Calculated properties

r2SCAN meta-GGA run on Ca9Mn2N8 [Cm] finished: elastic constant (C46) = 2.2 GPa
r2SCAN meta-GGA run on ordered Hf0.75Zr0.25Co [R-3m] finished: elastic constant (C11) = 253 GPa, elastic constant (C12) = 92.4 GPa, elastic constant (C13) = 95.2 GPa, elastic constant (C33) = 250 GPa, elastic constant (C44) = 82.5 GPa, elastic constant (C14) = 3.2 GPa
r2SCAN+rVV10 run on CsUO3Br [P2_1/m] finished: elastic constant (C11) = 52.5 GPa, elastic constant (C12) = 23.6 GPa, elastic constant (C13) = 13.2 GPa, elastic constant (C22) = 98.4 GPa, elastic constant (C23) = 12.1 GPa, elastic constant (C33) = 34.7 GPa
r2SCAN+rVV10 and r2SCAN run on CuInTeS [Cc] finished: elastic constant (C46) = 0.1 GPa